Calculated properties

[PET-OMat-S (machine-learned potential)] ZnSiN2 (P3m1): Hill-averaged shear modulus GH = 89.94 GPa, polycrystalline Young's modulus (Hill) = 227.6 GPa, elastic constant C11 = 291.2 GPa, elastic constant C12 = 109.7 GPa, elastic constant C13 = 75.30 GPa, elastic constant C33 = 352.2 GPa
[PBEsol] BeZnSeTe (No. 160), +1% uniaxial deformation along [0001]: Hill-averaged shear modulus GH = 34.40 GPa, polycrystalline Young's modulus (Hill) = 87.09 GPa, elastic constant C11 = 114.2 GPa, elastic constant C12 = 38.63 GPa, elastic constant C13 = 31.64 GPa